DFT results

rhombohedral Mg₅SeS₄ (space group R3m)
functional: HSE06+D3
unit cell volume (hexagonal axes): 519.0 Å³
number of atoms in the cell: 30

cubic Cs₂NaNbBr₆ (space group Fm3̄m)
functional: r2SCAN+rVV10
unit cell volume: 1320 Å³
number of atoms in the cell: 40
volume per atom: 32.99 Å³

Pt3Sn2Pb (space group R32)
functional: r²SCAN
unit cell volume (hexagonal axes): 754.0 Å³
number of formula units Z: 6
volume per atom: 20.94 Å³

tetragonal Ag₂ZnGeTe₄ (space group I4̄2m)
functional: r²SCAN
unit cell volume (16 atoms): 489.9 Å³

cubic Ti₆ZnAl (space group Pm3̄)
functional: BEEF-vdW
unit cell volume (8 atoms): 131.5 Å³

Ba2AgAu4As3 (space group P-4m2)
functional: r²SCAN
unit cell volume (Z = 1): 233.5 Å³
volume per atom: 23.35 Å³

tetragonal La₂MgSb₂ (space group I4/mmm)
functional: r²SCAN
unit cell volume: 626.0 Å³
number of formula units Z: 4

monoclinic Fe₄VO₈ (space group C2/m)
functional: r2SCAN+U
unit cell volume (26 atoms): 285.7 Å³
volume per atom: 10.99 Å³